FeO8RbS2 [P-3]
functional: r2SCAN+U
density: 3.24 g/cc

CO3Tl2 [C2/m]
functional: r2SCAN+rVV10
density: 7.60 g/cc
formation energy with respect to competing phases: -170 meV/atom
cohesive energy (E_coh): 4.74 eV/atom
measured: density 7.11 g/cm³ (monoclinic, 298 K)

TlCuBr4 [P4/m]
functional: r2SCAN meta-GGA
density: 4.84 g/cc
formation energy with respect to competing phases: 152 meV/atom
cohesive energy (E_coh): 2.33 eV/atom

B2Ir3La [P6/mmm]
functional: r2SCAN meta-GGA
density: 14.70 g/cc
cohesive energy (E_coh): 6.99 eV/atom
total density of states (TDOS) at E_F: 0.31 per eV per atom

ilmenite CdTiO3 [R-3]
functional: r2SCAN meta-GGA
density: 5.85 g/cc
formation energy with respect to competing phases: -27 meV/atom
cohesive energy (E_coh): 5.40 eV/atom
measured: density 5.8 g/cm³ (ilmenite)

CaAlSiH [P3m1]
functional: r2SCAN meta-GGA
density: 2.29 g/cc
formation energy with respect to competing phases: 5 meV/atom
cohesive energy (E_coh): 3.64 eV/atom

SrB3PO8 [P3], no spin
functional: r2SCAN meta-GGA
density: 3.37 g/cc
cohesive energy (E_coh): 6.26 eV/atom

μ-Ni6Ta7
functional: r2SCAN meta-GGA
density: 14.51 g/cc
formation energy with respect to competing phases: 13 meV/atom
cohesive energy (E_coh): 6.70 eV/atom
total density of states (TDOS) at E_F: 0.96 per eV per atom